| Formula | Space group | System | Functional | Remark | Result |
|---|---|---|---|---|---|
| ordered ScSn$_{0.5}$Si$_{0.5}$Se$_3$ | C2/c | - | r2SCAN+rVV10 | - | cell volume per atom 27.0 A^3/atom |
| ScZrTa$_3$C$_5$ | I4mm | (0 0 1) surface | r²SCAN | - | specific surface energy 1.53 J/m2 |
| cubic ZrN(100)/orthorhombic AlTaO$_4$(010) contact | - | - | r2SCAN+rVV10 with HSE06 band edges | this method failed a lab check: a barrier's change between two metals on one substrate | φ$_{Bn}$ 0.26 eV; φ$_{Bp}$ 4.72 eV |
| Ti$_6$PdSn | Pm-3 | - | r²SCAN | metallic, and in good metals electrons carry most of the heat | Wiedemann–Franz estimate of κ$_e$ at T = 300 K 6.5 W/m·K; bulk-to-shear modulus ratio 2.15; compressional wave velocity 5.81 km/s; transverse sound velocity 3.11 km/s; average acoustic velocity 3.48 km/s; Debye temperature (Θ$_D$) 403 K; minimum lattice thermal conductivity 1.0 W/m·K |
| NaAg$_2$InCl$_6$ | R3 | under biaxial strain of -4.5% in the (0001) plane, other dimensions fixed | N12 | - | average ε$_∞$ 3.562; static refractive index n(0) averaged over directions 1.887 |
| SrSF | Cmce | - | r²SCAN | - | wavenumber of the highest-lying longitudinal polar phonon 348 cm^-1 |
| Ti$_2$MnFe$_3$ | P6$_3$/mmc | - | r²SCAN | - | total magnetic moment per atom 1.16 μ_B/atom |
| Hf$_3$ZnGa$_3$ | C2/m | - | r²SCAN | - | occupation n_4p per Ga atom 2.6; band center ε_4p − E$_F$ of occupied Ga states -3.01 eV |